AlSiTe (space group R-3m)
functional: HSE06 with spin-orbit coupling where it matters, averaged at 300 K, over all directions
⟨mh*⟩ (HSE06): 0.55 m₀

InGeS3 (space group P-31m)
functional: HSE06 with spin-orbit coupling where it matters, averaged at 300 K, over all directions
⟨mh*⟩ (HSE06): 1.19 m₀

Mg23ZnSb4As4N8 (space group Amm2), carriers: holes
functional: HSE06 with spin-orbit coupling where it matters, averaged at 300 K, over all directions
⟨mh*⟩ (HSE06): 0.45 m₀

Ga2GeTe (space group I-42d), carriers: holes
functional: HSE06 with spin-orbit coupling where it matters, averaged at 300 K, over all directions
⟨mh*⟩ (HSE06): 0.31 m₀